DFT results

Task: estimate the DFT-HSE06 result for triclinic C13H14CuN4O2S (P-1).
Answer: sizes of the largest moments within atomic spheres (Cu) 0.64 μB

Task: estimate the DFT-HSE06 result for monoclinic Ni2P5O15 (P2/c).
Answer: sizes of the largest moments within atomic spheres (Ni) 1.96 μB

Q: What does DFT-HSE06 give for monoclinic Ba2CeUO6 (C2/m)?
A: The sizes of the largest moments within atomic spheres (Ce) is 0.94 μB and the sizes of the largest moments within atomic spheres (U) is 0.89 μB.

Q: What does DFT-HSE06 give for monoclinic CuNi(SO4)2 (P21/c)?
A: The sizes of the largest moments within atomic spheres (Ni) is 1.75 μB and the sizes of the largest moments within atomic spheres (Cu) is 0.79 μB.